Calculated properties

At the GGA-PBEsol level, orthorhombic K₃BrI₂ (Imm2) shows a cell volume of 676.4 Å³, a number of formula units Z of 2 and a volume per atom of 56.37 Å³. At the HSE06+D3 level, CsSb4O6I (P6/mmm) shows a volume of the unit cell of 271.9 Å³ and a number of atoms in the cell of 12. According to GGA-PBEsol, monoclinic magnesium hafnium niobium carbide MgHfNbC (P2/m) has a volume of the unit cell (Z = 2) of 132.9 Å³. According to LDA, LiAsO3 (R-3c) has a unit cell volume (hexagonal axes, 30 atoms) of 305.1 Å³ and a volume per atom of 10.17 Å³. According to GGA-PBEsol, monoclinic potassium iodide KI₂ (C2/m) has a conventional cell volume (12 atoms) of 617.7 Å³ and a volume per atom of 51.48 Å³. According to GGA-PBE, Ca2TiSnO6 (R3m) has a cell volume V (hexagonal axes, 30 atoms) of 382.4 Å³. According to LDA, HfO2 (P42/nmc) has a unit cell volume (6 atoms) of 63.56 Å³. At the r²SCAN+rVV10 level, trigonal CsAgZn₁₂Al₂ intermetallic (P321) shows a unit cell volume of 294.4 Å³, a number of atoms in the cell of 16 and a volume per atom of 18.40 Å³. According to GGA-PBEsol, tetragonal Sc₅Co₄Sn intermetallic (P4/mmm) has a unit cell volume (10 atoms) of 160.4 Å³. According to GGA-PBE, orthorhombic zirconium titanium nitride ZrTiN₂ (Pmmn) has a unit cell volume of 87.36 Å³ and a number of formula units Z of 2. According to r²SCAN, MgTaN2 (P63/mmc) has a cell volume V of 82.64 Å³ and a number of atoms in the cell of 8. At the PBEsol+D3(BJ) level, tetragonal BeHgSiSe₄ (I4̄) shows a cell volume of 308.2 Å³ and a number of atoms in the cell of 14.